Calculations on perovskite CrO$_3$Sr with r2SCAN+U yield a mean atomic volume of 11.1 Å³ per atom.
Calculations on CsBaCrF6 (P63mc) (gap: own, wavelength: 589, thickness: 500) with r2SCAN+U with independent particles and r2SCAN+U's gap, where absorption reaches 1 per μm yield a threshold energy hν for an absorption coefficient of 1 per micron of 4.47 eV.
With DFT (PBEsol), we obtain for AuPt$_2$Sc$_3$ (P$\bar{3}$m1, #164) a calculated E$_{gap}$ of 0.00 eV.
Calculations on LiPd (P$\bar{6}$m2, #187) with DFT (PBEsol) yield a calculated E$_{gap}$ of 0.00 eV.
Calculations on NaCu2S2 (P4mm) with r2SCAN meta-GGA yield a net spin moment of 0.00 Bohr magnetons per atom.
Calculations on monoclinic O$_2$Zr (P2$_1$/c, #14) (at 12 GPa) with TASK (remark: doubtful) yield a m$_h$* (harmonic average over directions) of 1.496 m0.
Calculations on KZnAs (P-6m2) with HSEsol yield a formation enthalpy of -0.53 eV/atom.
With r2SCAN meta-GGA, we obtain for Hf$_4$N$_5$Nb$_2$ (R$\bar{3}$m, #166) a shear modulus G of 90 GPa and an E of 242 GPa.